When WTa$_{3}$ [Cmmm] is calculated with r2SCAN+SOC, the cell volume V (Z = 2) is 139.3 Å³.
When Ni5Ge2Si3 [P21/c] is calculated with r²SCAN, the cell volume V is 498.0 Å³, the number of atoms in the cell is 40 and the volume per atom is 12.45 Å³.
When CsCl-type TiPd is calculated with GGA-PBEsol, the cell volume V (2 atoms) is 30.73 Å³.
We ran r²SCAN on NbFeB [P-62m] and found that its cell volume V (Z = 3) is 100.1 Å³ and its volume per atom is 11.12 Å³.
When In$_{2}$GeS$_{4}$ [I-4m2] is calculated with PET-OMat-S (machine-learned potential), the cell volume V (14 atoms) is 312.1 Å³ and the volume per atom is 22.29 Å³.
We ran GGA-PBEsol on Mg$_{6}$CdO$_{7}$ [R-3m] and found that its cell volume V (hexagonal axes, Z = 3) is 414.0 Å³ and its volume per atom is 9.857 Å³.
We ran rigid-ion Morse (force field) on Zr3SiO8 [Cmmm] and found that its cell volume V (Z = 2) is 278.7 Å³.
When Zn$_{2}$GeTe$_{4}$ [I-42m] is calculated with r2SCAN+D3(BJ)-ATM, the cell volume V is 425.2 Å³ and the number of atoms in the cell is 14.
We ran GGA-PBEsol on CaCuAuGeS$_{4}$ [C2] and found that its cell volume V (Z = 2) is 325.2 Å³ and its volume per atom is 20.32 Å³.
We ran PET-OMAD-S (machine-learned potential) on titanium arsenide [Fm-3m] and found that its cell volume V (Z = 4) is 134.4 Å³.
We ran r²SCAN on Rb$_{3}$BaPu$_{2}$O$_{9}$ [Cm] and found that its cell volume V is 533.1 Å³ and its number of atoms in the cell is 30.
We ran OFR2 on Cr3Si-type Nb$_{3}$Sb and found that its cell volume V is 144.6 Å³ and its number of formula units Z is 2.
We ran r²SCAN on CoGaB [P2/c] and found that its cell volume V is 796.3 Å³, its number of atoms in the cell is 72 and its volume per atom is 11.06 Å³.
We ran r²SCAN on WRuAl [Cmcm] and found that its cell volume V is 171.7 Å³, its number of formula units Z is 4 and its volume per atom is 14.31 Å³.
When KNaMg$_{2}$H$_{6}$ [Fm-3m] is calculated with r2SCAN+rVV10, the cell volume V is 474.0 Å³ and the number of formula units Z is 4.
When jamesonite (Pb$_{4}$FeSb$_{6}$S$_{14}$) is calculated with RPBE (remark: it relaxed far from the starting structure), the cell volume V is 1492 Å³ and the number of atoms in the cell is 50.
When bismuth oxytelluride [Amm2] is calculated with r²SCAN, the cell volume V (Z = 2) is 222.7 Å³.
When HfZrTa$_{2}$S$_{8}$ [P2/m] is calculated with PBE+D3(BJ), the cell volume V is 238.1 Å³, the number of formula units Z is 1 and the volume per atom is 19.85 Å³.
We ran LAK on LaAgPb$_{2}$Al [I-4m2] and found that its cell volume V is 285.7 Å³ and its number of formula units Z is 2.
When NiAu$_{7}$ [Fm-3m] is calculated with LAK, the cell volume V is 583.9 Å³ and the number of formula units Z is 4.
When Ni$_{6}$TiSi$_{3}$Ge [Amm2] is calculated with r²SCAN, the cell volume V is 263.5 Å³ and the number of atoms in the cell is 22.
When YZn$_{2}$Ga [P6$_{3}$/mmc] is calculated with r²SCAN, the cell volume V is 147.9 Å³, the number of atoms in the cell is 8 and the volume per atom is 18.49 Å³.
When Ir$_{2}$BiAsS$_{2}$ [P2$_{1}$] is calculated with HSE, the cell volume V (Z = 2) is 213.6 Å³ and the volume per atom is 17.80 Å³.
We ran PET-OMat-S (machine-learned potential) on In$_{2}$AlSb$_{3}$ [P3m1] and found that its cell volume V is 206.0 Å³ and its number of atoms in the cell is 6.